First-principles data

We ran r2SCAN+U+rVV10 on MnSb$_2$F$_8$ (C2/m) and found that its ⟨V$_{Bader}$⟩(Mn) is 10.0 Å³, its ⟨V$_{Bader}$⟩(Sb) is 17.4 Å³ and its ⟨V$_{Bader}$⟩(F) is 14.5 Å³.
We ran r²SCAN on gallium albite (GaNaSi$_3$O$_8$) and found that its ⟨V$_{Bader}$⟩(Na) is 9.1 Å³, its ⟨V$_{Bader}$⟩(Ga) is 8.8 Å³, its ⟨V$_{Bader}$⟩(Si) is 2.7 Å³ and its ⟨V$_{Bader}$⟩(O) is 17.7 Å³.
We ran r2SCAN+rVV10 on YAgSn2Se4 (P2/m) and found that its ⟨V$_{Bader}$⟩(Ag) is 20.2 Å³, its ⟨V$_{Bader}$⟩(Y) is 15.6 Å³, its ⟨V$_{Bader}$⟩(Sn) is 23.1 Å³ and its ⟨V$_{Bader}$⟩(Se) is 30.4 Å³.
We ran r2SCAN+rVV10 on Mg4MnTe4Se (I-4) and found that its ⟨V$_{Bader}$⟩(Mg) is 7.4 Å³, its ⟨V$_{Bader}$⟩(Mn) is 17.2 Å³, its ⟨V$_{Bader}$⟩(Te) is 54.7 Å³ and its ⟨V$_{Bader}$⟩(Se) is 48.0 Å³.
When SrMgAu2Si (I-4m2) is calculated with r²SCAN, the ⟨V$_{Bader}$⟩(Sr) is 19.2 Å³, the ⟨V$_{Bader}$⟩(Mg) is 6.3 Å³, the ⟨V$_{Bader}$⟩(Au) is 31.4 Å³ and the ⟨V$_{Bader}$⟩(Si) is 19.9 Å³.
We ran r2SCAN+rVV10 on ordered LiI$_{0.75}$Br$_{0.25}$ (Pmn2$_1$) and found that its ⟨V$_{Bader}$⟩(Li) is 4.1 Å³, its ⟨V$_{Bader}$⟩(I) is 58.2 Å³ and its ⟨V$_{Bader}$⟩(Br) is 47.5 Å³.
When MnNiAl12 (Amm2) is calculated with r²SCAN, the ⟨V$_{Bader}$⟩(Mn) is 27.6 Å³, the ⟨V$_{Bader}$⟩(Ni) is 27.1 Å³ and the ⟨V$_{Bader}$⟩(Al) is 12.9 Å³.
We ran r2SCAN+rVV10 on RuKBr$_5$ (P$\bar{1}$) and found that its ⟨V$_{Bader}$⟩(K) is 22.0 Å³, its ⟨V$_{Bader}$⟩(Ru) is 14.2 Å³ and its ⟨V$_{Bader}$⟩(Br) is 33.1 Å³.